Computed values

Within PBEsol+SOC, Ta3C2 (space group R-3m) is found to have a ⟨v_F²⟩^(1/2) of 0.68 ×10⁶ m/s, an electron–phonon coupling-weighted log-average phonon energy ħω_log of 27 meV, an Allen–Dynes root-mean-square phonon frequency ω2 of 45 meV, a λ⟨ω²⟩ of 710 meV², a λ-weighted median phonon energy of 20 meV and a ħω_max of 85 meV. CaZn2 (space group Imma) was studied in r²SCAN, where its ⟨v_F²⟩^(1/2) equals 0.62 ×10⁶ m/s, its electron–phonon coupling-weighted log-average phonon energy ħω_log equals 12 meV, its Allen–Dynes root-mean-square phonon frequency ω2 equals 15 meV, its λ⟨ω²⟩ equals 82 meV², its λ-weighted median phonon energy equals 13 meV and its ħω_max equals 26 meV.